When orthorhombic Ce3NiPt2InSn2 (Amm2, no. 38) is calculated with r2SCAN, the ω_p is 1.57 eV, the rms Fermi velocity ⟨v_F²⟩^(1/2) is 1.64 ×10⁵ m/s, the resistivity–mean free path product (ρλ) is 41.8 ×10⁻¹⁶ Ω m², the minimum plasma frequency is 0.99 eV, the ω_p,max is 2.23 eV and the ρ × λ (best axis) is 23.3 ×10⁻¹⁶ Ω m².
We ran r2SCAN on orthorhombic Y2ScNiCu2Al3 (Amm2, no. 38) and found that its ω_p is 3.86 eV, its rms Fermi velocity ⟨v_F²⟩^(1/2) is 3.61 ×10⁵ m/s, its resistivity–mean free path product (ρλ) is 13.0 ×10⁻¹⁶ Ω m², its minimum plasma frequency is 3.10 eV, its ω_p,max is 5.02 eV and its ρ × λ (best axis) is 8.19 ×10⁻¹⁶ Ω m².
When tetragonal Ba2Pd3CuGe4 (P-4m2, no. 115) is calculated with r2SCAN, the ω_p is 4.25 eV, the rms Fermi velocity ⟨v_F²⟩^(1/2) is 5.16 ×10⁵ m/s, the resistivity–mean free path product (ρλ) is 15.3 ×10⁻¹⁶ Ω m², the minimum plasma frequency is 2.66 eV, the ω_p,max is 4.86 eV and the ρ × λ (best axis) is 11.7 ×10⁻¹⁶ Ω m².
We ran r2SCAN on tetragonal La2Ni3AlSn4 (P-4m2, no. 115) and found that its ω_p is 3.95 eV, its rms Fermi velocity ⟨v_F²⟩^(1/2) is 5.30 ×10⁵ m/s, its resistivity–mean free path product (ρλ) is 18.0 ×10⁻¹⁶ Ω m², its minimum plasma frequency is 2.43 eV, its ω_p,max is 4.52 eV and its ρ × λ (best axis) is 14.0 ×10⁻¹⁶ Ω m².
When ScZrAu2Ga2 (P-6m2) is calculated with r2SCAN, the ω_p is 3.06 eV, the rms Fermi velocity ⟨v_F²⟩^(1/2) is 3.22 ×10⁵ m/s, the resistivity–mean free path product (ρλ) is 18.6 ×10⁻¹⁶ Ω m², the minimum plasma frequency is 2.81 eV, the ω_p,max is 3.52 eV and the ρ × λ (best axis) is 13.5 ×10⁻¹⁶ Ω m².
We ran r2SCAN on monoclinic MoPt4Cu (C2/m, no. 12) and found that its ω_p is 5.16 eV, its rms Fermi velocity ⟨v_F²⟩^(1/2) is 4.83 ×10⁵ m/s, its resistivity–mean free path product (ρλ) is 9.66 ×10⁻¹⁶ Ω m², its minimum plasma frequency is 3.74 eV, its ω_p,max is 6.97 eV and its ρ × λ (best axis) is 5.76 ×10⁻¹⁶ Ω m².
We ran r2SCAN+rVV10 on orthorhombic BaZnSb2 (Pnma, no. 62) and found that its ω_p is 0.92 eV, its rms Fermi velocity ⟨v_F²⟩^(1/2) is 3.67 ×10⁵ m/s, its resistivity–mean free path product (ρλ) is 268 ×10⁻¹⁶ Ω m², its minimum plasma frequency is 0.64 eV, its ω_p,max is 1.13 eV and its ρ × λ (best axis) is 235 ×10⁻¹⁶ Ω m².
When trigonal Pt3Zn2Ga (P-3m1, no. 164) is calculated with r2SCAN, the ω_p is 7.48 eV, the rms Fermi velocity ⟨v_F²⟩^(1/2) is 8.74 ×10⁵ m/s, the resistivity–mean free path product (ρλ) is 8.10 ×10⁻¹⁶ Ω m², the minimum plasma frequency is 7.27 eV, the ω_p,max is 7.58 eV and the ρ × λ (best axis) is 7.83 ×10⁻¹⁶ Ω m².
When tetragonal YPd7As2 (I4/mmm, no. 139) is calculated with r2SCAN, the ω_p is 3.84 eV, the rms Fermi velocity ⟨v_F²⟩^(1/2) is 4.48 ×10⁵ m/s, the resistivity–mean free path product (ρλ) is 17.3 ×10⁻¹⁶ Ω m², the minimum plasma frequency is 3.33 eV, the ω_p,max is 4.08 eV and the ρ × λ (best axis) is 14.8 ×10⁻¹⁶ Ω m².
When AgV4S8 (Pm) is calculated with r2SCAN+rVV10, the ω_p is 0.81 eV, the rms Fermi velocity ⟨v_F²⟩^(1/2) is 1.73 ×10⁵ m/s, the resistivity–mean free path product (ρλ) is 135 ×10⁻¹⁶ Ω m², the minimum plasma frequency is 0.08 eV, the ω_p,max is 1.37 eV and the ρ × λ (best axis) is 48.4 ×10⁻¹⁶ Ω m².
When rhombohedral Ba2Pd3Cu (R-3m, no. 166) is calculated with r2SCAN, the ω_p is 3.41 eV, the rms Fermi velocity ⟨v_F²⟩^(1/2) is 4.34 ×10⁵ m/s, the resistivity–mean free path product (ρλ) is 19.7 ×10⁻¹⁶ Ω m², the minimum plasma frequency is 3.25 eV, the ω_p,max is 3.72 eV and the ρ × λ (best axis) is 17.0 ×10⁻¹⁶ Ω m².
When tetragonal Ta2WCo9 (P4/mmm, no. 123) is calculated with r2SCAN, the ω_p is 3.41 eV, the rms Fermi velocity ⟨v_F²⟩^(1/2) is 3.26 ×10⁵ m/s, the resistivity–mean free path product (ρλ) is 16.8 ×10⁻¹⁶ Ω m², the minimum plasma frequency is 3.09 eV, the ω_p,max is 3.56 eV and the ρ × λ (best axis) is 14.7 ×10⁻¹⁶ Ω m².
When monoclinic Ti8GeSb2 (C2/m, no. 12) is calculated with r2SCAN, the ω_p is 1.56 eV, the rms Fermi velocity ⟨v_F²⟩^(1/2) is 1.64 ×10⁵ m/s, the resistivity–mean free path product (ρλ) is 36.0 ×10⁻¹⁶ Ω m², the minimum plasma frequency is 1.42 eV, the ω_p,max is 1.73 eV and the ρ × λ (best axis) is 27.5 ×10⁻¹⁶ Ω m².
When Cm2AsSe (R-3m) is calculated with r2SCAN+rVV10, the ω_p is 3.84 eV, the rms Fermi velocity ⟨v_F²⟩^(1/2) is 5.98 ×10⁵ m/s, the resistivity–mean free path product (ρλ) is 20.9 ×10⁻¹⁶ Ω m², the minimum plasma frequency is 3.70 eV, the ω_p,max is 4.09 eV and the ρ × λ (best axis) is 18.6 ×10⁻¹⁶ Ω m².
When tetragonal La5AsS4 (I4/mmm, no. 139) is calculated with r2SCAN+rVV10, the ω_p is 4.63 eV, the rms Fermi velocity ⟨v_F²⟩^(1/2) is 6.86 ×10⁵ m/s, the resistivity–mean free path product (ρλ) is 16.6 ×10⁻¹⁶ Ω m², the minimum plasma frequency is 4.34 eV, the ω_p,max is 4.77 eV and the ρ × λ (best axis) is 15.1 ×10⁻¹⁶ Ω m².
When orthorhombic Zr4IrCu (Cmmm, no. 65) is calculated with r2SCAN, the ω_p is 3.45 eV, the rms Fermi velocity ⟨v_F²⟩^(1/2) is 4.52 ×10⁵ m/s, the resistivity–mean free path product (ρλ) is 19.8 ×10⁻¹⁶ Ω m², the minimum plasma frequency is 3.16 eV, the ω_p,max is 3.78 eV and the ρ × λ (best axis) is 16.4 ×10⁻¹⁶ Ω m².